DFT results

Zr6PdC4 (space group Cmcm, no. 63) | r2SCAN | DOS at the Fermi level: 0.32 per eV per atom
C28H24N8O10Zn (space group P-1, no. 2) | r²SCAN+rVV10 | mean atoms-in-molecules (AIM) basin volume for Zn: 9.3 Å3 | mean atoms-in-molecules (AIM) basin volume for C: 9.0 Å3 | mean atoms-in-molecules (AIM) basin volume for O: 16.7 Å3 | mean atoms-in-molecules (AIM) basin volume for N: 13.6 Å3 | mean atoms-in-molecules (AIM) basin volume for H: 4.2 Å3
C4H3KN2O2S (space group P2/c, no. 13) | r²SCAN+rVV10 | principal EFG component V_zz at the S site: 21.5 ×10²¹ V/m² | η of the EFG at S: 0.57 | magnitude of the S quadrupole coupling constant: 36.1 MHz | highest zero-field quadrupole resonance frequency of the S nuclei: 19.0 MHz
Zn(C2NF3)2(AsF6)2 (space group P21/c, no. 14) | r²SCAN+rVV10 | heat of formation: -1.77 eV/atom
Ni3Pd2CuSn2 (space group Pm, no. 6), fixed Ni3Au2CuSn2 cell | PBEsol | computed energy gap: 0.00 eV
CaCuO2 (space group Cmmm, no. 65) | r2SCAN | averaged Ca self-IFC: 116 N/m | averaged Cu self-IFC: 238 N/m | averaged O self-IFC: 152 N/m
PtAuSn2 (space group Pmmn) | r2SCAN | number of 5d electrons per platinum atom in filled states: 9.1 | DOS-weighted average of E − E_F over occupied Pt 5d states: -3.78 eV | number of 5d electrons per gold atom in filled states: 9.7 | DOS-weighted average of E − E_F over occupied Au 5d states: -4.52 eV | number of 5s electrons per tin atom in filled states: 1.6 | DOS-weighted average of E − E_F over occupied Sn 5s states: -7.32 eV
SrHfPtAu2 (space group P21/m, no. 11) | r2SCAN | mean atomic volume: 22.1 Å³/atom
Ti2FePdSb2 (space group I-42d, no. 122) | r2SCAN | F_vib(50 K): 35 meV atom⁻¹ | F_vib(100 K): 32 meV atom⁻¹ | F_vib(200 K): 16 meV atom⁻¹ | F_vib(298 K): -10 meV atom⁻¹ | F_vib(600 K): -134 meV atom⁻¹ | F_vib(1000 K): -356 meV atom⁻¹
C17H17ClN2O3 (space group P-1, no. 2) | r²SCAN+rVV10 | computed minimum vertical gap between the valence and conduction bands: 2.64 eV
amorphous C69H13Si11O7 at 2.649 g/cm³ | r²SCAN+rVV10 (remark: a learned potential made the glass; this method failed its lab check; its conductivities tend to be low) | k_AF (T = 600 K): 1.91 W m⁻¹ K⁻¹
CaGe2O5 (space group Pbam), interstitial Ca, in the growth that favours it most | r²SCAN with HSE06 band edges (remark: further charges may be stable) | defect formation energy at mid-gap: 3.95 eV